First-principles data

DFT (r2SCAN) gives RhIrPt [P3m1] a (ρλ)_max (worst transport axis) of 5.65 ×10⁻¹⁶ Ω m².
DFT (r2SCAN) gives the (110) surface plane of Au3Sn2Sb2 [C2/m, #12] (film thickness 4.0 Å) a surface formation energy of 0.5 J/m².
DFT (r2SCAN) gives BaMgZnSn2 [I-4m2, #119] a Ba 5d projected DOS at the Fermi level (states/eV per Ba atom) of 0.21, a Zn 3d projected DOS at the Fermi level (states/eV per Zn atom) of 0.005, a Sn 5s projected DOS at the Fermi level (states/eV per Sn atom) of 0.022 and a Sn 5p projected DOS at the Fermi level (states/eV per Sn atom) of 0.21.
DFT (r2SCAN) predicts that the (101) surface plane of Er2OsIr [P4/mmm, #123] has a surface formation energy of 1.9 J/m².
DFT (r2SCAN) gives Zr2FeSi [Amm2, #38] an average QTAIM atomic volume of Zr of 15.4 Å³, an average QTAIM atomic volume of Fe of 18.8 Å³ and an average QTAIM atomic volume of Si of 21.6 Å³.
HSEsol gives Ti8W [I4/mmm, #139] (constrained to the V8W lattice) a N(E) within ~0.2 eV of EF of 1.088 states/eV per atom.
DFT (r2SCAN) gives the (0001) surface plane of Ir2Cu [P-3m1, #164] a surface formation energy of 2.2 J/m².
DFT (r2SCAN) predicts that GdIrSi3 [I4mm, #107] has a slope of ln(magnetic moment) vs. ln(volume) of 0.00 and a bulk modulus B of 136 GPa.
DFT (PBEsol) gives MnNi2Co3 [C2/m, #12] a theoretical band-gap energy of 0.0 eV.
DFT (r2SCAN) gives MgZrPtZn [F-43m, #216] a theoretical band-gap energy (incl. SOC) of 0.00 eV.
r²SCAN+rVV10 predicts that AgCdInSe3 [I-42d] has a frequency shift per unit pressure of the highest Gamma-point phonon of 4.88 cm⁻¹ per GPa, a mode Grüneisen parameter γi for the highest zone-centre optical mode of 1.18, a pressure coefficient of the highest-frequency Raman mode of 5.31 cm⁻¹ per GPa, a smallest zone-centre mode Grüneisen parameter γi (ω > 50 cm⁻¹) of -1.71, a bulk modulus K under hydrostatic loading of 54 GPa and an ω_max(Γ) without LO-TO splitting of 223 cm⁻¹.
DFT (r2SCAN) predicts that La3Pd4In2 [C2/m, #12] has a volume-normalised absorption cross-section of a small spherical particle in water over 400–700 nm of 22 μm²/μm³ and a volume-normalised absorption cross-section of a small spherical particle in water over 700–1350 nm of 6.3 μm²/μm³.
r²SCAN+rVV10 gives C40 TaGe2(0001) on top of hcp Os(0001) a work of separation per unit area of 4.92 J/m², a shortest film–substrate distance of 2.62 Å and a contact potential of -1.12 eV.
DFT (r2SCAN) predicts that TlPm(SO4)2 [C2/m, #12] has an electron m* (∥ b) of 0.59 mₑ, an electron effective mass along a direction 14° from the reciprocal axis c* of 0.94 mₑ and an electron m* at 14° relative to the a axis of 1.7 mₑ.
DFT (r2SCAN) gives CaLa2Cu [P4/mmm, #123] a theoretical band-gap energy of 0.0 eV.
r²SCAN+rVV10 predicts that Tl2TmYS4 [P2/m, #10] (remark: 4f levels left out) has a theoretical band-gap energy of 1.6 eV.
DFT (r2SCAN) predicts that silver nitrate [R3c, #161] has a largest phonon frequency in the Brillouin zone of 1420 cm⁻¹, a highest longitudinal-optic mode frequency at the Brillouin zone centre of 1420 cm⁻¹, a mean phonon frequency of 472 cm⁻¹, a Debye temperature from the mean lattice vibrational frequency of 906 K, a largest gap in the phonon spectrum of 493 cm⁻¹ and a ZPE of 87.8 meV/atom.
G0W0 with spin-orbit coupling gives Pb3Zr2TiO9 [P3m1, #156] a theoretical band-gap energy of 4.4 eV.
hybrid DFT (HSE06) gives Ga2S3 [Imm2] a theoretical smallest direct band-gap energy Eg,dir of 2.69 eV, a theoretical band-gap energy (incl. SOC) of 2.56 eV, a D_calc of 3.51 g/cm³ and a decomposition energy (negative if stable) of -23 meV/atom. In experiments on Ga2S3 (Cc), the band gap is 3.2 eV. In experiments on Ga2S3 (α, monoclinic, Cc), the optical gap is 3.44 eV. In experiments on Ga2S3 (β), the density is 3.63 g/cm³ (300 K).
r²SCAN+rVV10 predicts that fcc Al(110) on top of NiAs-type RhTe(10-10) has a work of separation per unit area of 1.67 J/m², a shortest film–substrate distance of 2.45 Å and a contact potential of -0.548 eV.
DFT (r2SCAN) predicts that cubic Laves phase cerium dialuminide has a slope of ln(magnetic moment) vs. ln(volume) of 0.89 and a bulk modulus B of 64.5 GPa. In the lab, it shows a bulk modulus of 69 GPa.
DFT (r2SCAN) gives Na2ZnSi2O6 [Fdd2] a vibrational free energy F_vib at T = 50 K of 80 meV/atom, a vibrational free energy F_vib at T = 100 K of 79 meV/atom, a vibrational free energy F_vib at T = 200 K of 70 meV/atom, a vibrational free energy F_vib at T = 298 K of 54 meV/atom, a vibrational free energy F_vib at T = 600 K of -27 meV/atom and a vibrational free energy F_vib at T = 1000 K of -188 meV/atom.
r²SCAN+rVV10 gives CuC5O2N2H3Br [Pmc21, #26] a theoretical band-gap energy of 0.0 eV.
r²SCAN+rVV10 predicts that a two-dimensional (2D) nanosheet of Ge2BiSb3Te8 [Pm, #6] (1 ML) has an energy of cleavage of 0.3 J/m².